First-principles data

Sr<sub>8</sub>In<sub>2</sub>Ga (space group C2/m) | DFT-r2SCAN | ρλ along the worst axis: 199 ×10⁻¹⁶ Ω m² | current spin polarization: 97 %
Rb<sub>3</sub>Y<sub>2</sub>PaS<sub>6</sub> (space group C2/m) | r2SCAN+rVV10 | ρλ along the worst axis: 192 ×10⁻¹⁶ Ω m²
Mg<sub>2</sub>Pt<sub>3</sub>Zn<sub>4</sub> (space group C2/m) | DFT-r2SCAN | ρλ along the worst axis: 13.4 ×10⁻¹⁶ Ω m²
Hf<sub>2</sub>NiB<sub>2</sub> (space group Cmmm) | DFT-r2SCAN | ρλ along the worst axis: 43.3 ×10⁻¹⁶ Ω m²
Ni<sub>6</sub>RhZn (space group Fmmm) | DFT-r2SCAN | ρλ along the worst axis: 11.3 ×10⁻¹⁶ Ω m² | current spin polarization: 53 %
ScFe<sub>4</sub>B<sub>4</sub> (space group P4<sub>2</sub>/n) | DFT-r2SCAN | ρλ along the worst axis: 46.2 ×10⁻¹⁶ Ω m²
HfZr<sub>2</sub>IrAu<sub>2</sub>In<sub>3</sub> (space group Amm2) | DFT-r2SCAN | ρλ along the worst axis: 79.0 ×10⁻¹⁶ Ω m²
Ca<sub>5</sub>Pd<sub>2</sub>Ag<sub>2</sub> (space group Cmce) | DFT-r2SCAN | ρλ along the worst axis: 26.0 ×10⁻¹⁶ Ω m²
LaNiCuSi<sub>2</sub> (space group I-4m2) | DFT-r2SCAN | ρλ along the worst axis: 14.0 ×10⁻¹⁶ Ω m²
La<sub>2</sub>CuAg (space group Amm2) | DFT-r2SCAN | ρλ along the worst axis: 20.0 ×10⁻¹⁶ Ω m² | current spin polarization: -7 %
Y3AuGa3Ge2 (space group P-62m) | DFT-r2SCAN | ρλ along the worst axis: 22.6 ×10⁻¹⁶ Ω m²
Nb<sub>2</sub>Ni<sub>2</sub>Au (space group P4/mbm) | DFT-r2SCAN | ρλ along the worst axis: 21.7 ×10⁻¹⁶ Ω m²
YSc<sub>2</sub>Sb (space group Cmcm) | r2SCAN+rVV10 | ρλ along the worst axis: 92.0 ×10⁻¹⁶ Ω m²
GeNbTe<sub>4</sub> (space group Cmc2<sub>1</sub>) | r2SCAN+rVV10 | ρλ along the worst axis: 56.0 ×10⁻¹⁶ Ω m²
PtTi<sub>2</sub>Te<sub>6</sub> (space group P-31m) | r2SCAN+rVV10 | ρλ along the worst axis: 684 ×10⁻¹⁶ Ω m²
La<sub>4</sub>PdSn<sub>8</sub> (space group Pmm2) | DFT-r2SCAN | ρλ along the worst axis: 108 ×10⁻¹⁶ Ω m²
La6Te3SeS2 (space group C2/m) | r2SCAN+rVV10 | ρλ along the worst axis: 122 ×10⁻¹⁶ Ω m²
K<sub>4</sub>NaF<sub>6</sub> (space group R-3c) | DFT-r2SCAN | ρλ along the worst axis: 169 ×10⁻¹⁶ Ω m² | current spin polarization: -100 %
Cu<sub>2</sub>AsSe<sub>3</sub> (space group Fdd2) | DFT-r2SCAN | ρλ along the worst axis: 69.7 ×10⁻¹⁶ Ω m²
RhPt3B2 (space group Pm) | DFT-r2SCAN | ρλ along the worst axis: 18.5 ×10⁻¹⁶ Ω m²
La<sub>2</sub>Pd<sub>12</sub>Si<sub>7</sub> (space group P-3) | DFT-r2SCAN | ρλ along the worst axis: 33.4 ×10⁻¹⁶ Ω m²
FeNi<sub>3</sub>Pt (space group P-1) | DFT-r2SCAN | ρλ along the worst axis: 11.7 ×10⁻¹⁶ Ω m² | current spin polarization: 73 %
Hf<sub>3</sub>MoFe<sub>8</sub> (space group R3m) | DFT-r2SCAN | ρλ along the worst axis: 18.9 ×10⁻¹⁶ Ω m² | current spin polarization: -22 %
Fe<sub>3</sub>Zn<sub>4</sub> (space group I4/mmm) | DFT-r2SCAN | ρλ along the worst axis: 15.8 ×10⁻¹⁶ Ω m² | current spin polarization: 70 %
Ti<sub>2</sub>Co<sub>3</sub>In (space group P4/mmm) | DFT-r2SCAN | ρλ along the worst axis: 103 ×10⁻¹⁶ Ω m² | current spin polarization: 16 %
MgMnGa (space group P2<sub>1</sub>/m) | DFT-r2SCAN | ρλ along the worst axis: 43.0 ×10⁻¹⁶ Ω m²
CoU<sub>2</sub>S<sub>5</sub> (space group C2/c) | DFT-r2SCAN | ρλ along the worst axis: 206 ×10⁻¹⁶ Ω m² | current spin polarization: 100 %
MgPd<sub>14</sub>Ag (space group Amm2) | DFT-r2SCAN | ρλ along the worst axis: 12.6 ×10⁻¹⁶ Ω m² | current spin polarization: 11 %
PdPt<sub>2</sub>Ga<sub>2</sub> (space group R-3m) | DFT-r2SCAN | ρλ along the worst axis: 21.8 ×10⁻¹⁶ Ω m²
Ba<sub>5</sub>Pb<sub>3</sub>Cl (space group C2/m) | DFT-r2SCAN | ρλ along the worst axis: 457 ×10⁻¹⁶ Ω m²
Sc<sub>3</sub>TiC<sub>2</sub>S<sub>2</sub> (space group P3m1) | DFT-r2SCAN | ρλ along the worst axis: 199 ×10⁻¹⁶ Ω m²
In4SbSe3 (space group I4/mmm) | r2SCAN+rVV10 | ρλ along the worst axis: 18.8 ×10⁻¹⁶ Ω m²